Calculated properties

When Im-3m Li(110) on Pm-3m ThTe(100), fit 4 is calculated with r²SCAN+rVV10, the ideal work of separation is 1.49 J/m², the shortest distance across the interface is 3.18 Å and the Φ(Li) − Φ(ThTe) is -0.665 eV.
We ran r²SCAN+rVV10 on Pnma PdSi(101) on C2/c Lu2SiO5(20-1) (remark: this method failed a lab check: work of separation) and found that its ideal work of separation is 1.07 J/m².
When NiAl (110)/CoSi2 (111) is calculated with r²SCAN+rVV10, the ideal work of separation is 3.18 J/m², the W_adh (upper limit 2 × metal surface energy) is 3.18 J/m², the wetting angle θ is 54 deg and the equilibrium interfacial distance d0 is 1.71 Å.
We ran r²SCAN+rVV10 on P63/mmc Ta4AlC3(0001) on I41/amd Sn(110) and found that its ideal work of separation is 3.03 J/m², its shortest distance across the interface is 2.87 Å and its Φ(Ta4AlC3) − Φ(Sn) is 0.39 eV.
We ran r²SCAN+rVV10 on Pnnm InS(101) on P63mc AlN(0001)A and found that its ideal work of separation is 2.34 J/m², its shortest distance across the interface is 2.14 Å and its interface dipole Δ is 1.49 eV.
When cubic NiAl (111)/orthorhombic AgCuS (100) is calculated with r²SCAN+rVV10 (remark: this method failed a lab check: work of separation), the ideal work of separation is 2.09 J/m².
We ran r²SCAN+rVV10 on rhombohedral CdCN2 (01-12)/trigonal CaMg2N2 (10-11) and found that its ideal work of separation is 0.96 J/m², its shortest distance across the interface is 2.17 Å and its interface dipole Δ is 0.58 eV.
When F-43m CuCl(100) on I4/mmm BaO2(001) is calculated with r²SCAN+rVV10, the ideal work of separation is 0.50 J/m², the shortest distance across the interface is 2.09 Å and the interface dipole Δ is 1.25 eV.
When C2/m NbSb2(10-1) on I-42d CuPN2(110) is calculated with r²SCAN+rVV10 (remark: this method failed a lab check: work of separation), the ideal work of separation is 1.05 J/m².
When L12 VIr3 (111)/hexagonal NbSi2 (0001), lattice match 2 is calculated with r²SCAN+rVV10, the ideal work of separation is 5.50 J/m², the shortest distance across the interface is 2.38 Å and the Φ(VIr3) − Φ(NbSi2) is 1.28 eV.
When cubic YSb (100)/monoclinic SrGeO3 (10-1) is calculated with r²SCAN+rVV10 (remark: this method failed a lab check: work of separation), the ideal work of separation is 0.89 J/m².
When fcc Pt (111)/rhombohedral Bi2Te2S (0001) is calculated with r²SCAN+rVV10 (remark: this method failed a lab check: work of separation), the ideal work of separation is 1.38 J/m².
When TiAl (101)/S-terminated Ti2SC (0001) is calculated with r²SCAN+rVV10, the ideal work of separation is 2.90 J/m², the W_adh (upper limit 2 × metal surface energy) is 2.90 J/m², the wetting angle θ is 65 deg and the equilibrium interfacial distance d0 is 1.90 Å.
When rocksaline MgMoN2 (0001)/trigonal SrMg2Bi2 (0001) is calculated with r²SCAN+rVV10, the ideal work of separation is 2.17 J/m², the shortest distance across the interface is 2.01 Å and the interface dipole Δ is -0.363 eV.
We ran r²SCAN+rVV10 on P63mc ZnO(11-20) on Pa-3 FeS2(100) and found that its ideal work of separation is 1.90 J/m², its shortest distance across the interface is 2.16 Å and its interface dipole Δ is -0.153 eV.
When tetragonal Sn (110)/cubic TiRu (110) is calculated with r²SCAN+rVV10, the ideal work of separation is 2.98 J/m², the shortest distance across the interface is 2.71 Å and the Φ(Sn) − Φ(TiRu) is -0.0272 eV.
When R32 Ga7Te10(01-12) on F-43m GaAs(110) is calculated with r²SCAN+rVV10, the ideal work of separation is 0.448 J/m² and the shortest distance across the interface is 2.42 Å.
We ran r²SCAN+rVV10 on olivine-type BeAl2O4 (101)/cubic MgAl2O4 (111) and found that its ideal work of separation is 3.43 J/m², its shortest distance across the interface is 1.61 Å and its interface dipole Δ is 2.72 eV.
When trigonal CaSb2O6 (10-11)/cubic AgCl (100) is calculated with r²SCAN+rVV10, the ideal work of separation is 0.613 J/m², the shortest distance across the interface is 2.24 Å and the interface dipole Δ is 0.249 eV.
When tetragonal Cu2WS4 (001)/trigonal Ag2BaS2 (0001) is calculated with r²SCAN+rVV10, the ideal work of separation is 0.50 J/m², the shortest distance across the interface is 2.60 Å and the interface dipole Δ is -0.24 eV.
When bcc Li (110)/trigonal Ta2C (01-11) is calculated with r²SCAN+rVV10, the ideal work of separation is 2.13 J/m², the shortest distance across the interface is 2.08 Å and the Φ(Li) − Φ(Ta2C) is -1.33 eV.
When hexagonal Re (10-10)/tetragonal Bi2O2Se (112) is calculated with r²SCAN+rVV10 (remark: this method failed a lab check: work of separation), the ideal work of separation is 2.13 J/m².
We ran r²SCAN+rVV10 on trigonal SiTe2 (0001)/cubic ScN (100) (remark: this method failed a lab check: work of separation) and found that its ideal work of separation is 0.55 J/m².
We ran r²SCAN+rVV10 on Cmcm CrB(021) on Fd-3m MgCu2(111) and found that its ideal work of separation is 4.69 J/m², its shortest distance across the interface is 2.02 Å and its Φ(CrB) − Φ(MgCu2) is 0.840 eV.
We ran r²SCAN+rVV10 on I41/amd YSi2(101) on P-3m1 Li2CeP2(10-11) (remark: this method failed a lab check: work of separation) and found that its ideal work of separation is 1.30 J/m².
When P4/nmm Ba2OTe(001) on Pm-3m Ca3BiN(110), fit 2 is calculated with r²SCAN+rVV10, the ideal work of separation is 0.433 J/m², the shortest distance across the interface is 3.09 Å and the interface dipole Δ is -0.154 eV.
When hexagonal Ti2GaC (0001)/cubic ZnS (110) is calculated with r²SCAN+rVV10 (remark: this method failed a lab check: work of separation), the ideal work of separation is 3.00 J/m².
We ran r²SCAN+rVV10 on R-3m Bi2GeTe4(0001) on P63/m Si3N4(10-10) and found that its ideal work of separation is 0.67 J/m², its shortest distance across the interface is 2.15 Å and its interface dipole Δ is -0.85 eV.
We ran r²SCAN+rVV10 on hexagonal Mg (10-10)/enargite-type Cu3PSe4 (110) (remark: this method failed a lab check: work of separation) and found that its ideal work of separation is 1.34 J/m².
We ran r²SCAN+rVV10 on tetragonal BaNb7O9 (001)/body-centered tetragonal In (001) and found that its ideal work of separation is 0.830 J/m², its shortest distance across the interface is 2.81 Å and its Φ(BaNb7O9) − Φ(In) is -1.11 eV.
We ran r²SCAN+rVV10 on cubic V3Sn (110)/cubic C (110), lattice match 2 (remark: this method failed a lab check: work of separation) and found that its ideal work of separation is 6.01 J/m².
When kesterite Cu2ZnSnS4 (001)/rhombohedral BaSnF6 (10-10) is calculated with r²SCAN+rVV10, the ideal work of separation is 0.34 J/m², the shortest distance across the interface is 2.13 Å and the interface dipole Δ is 0.72 eV.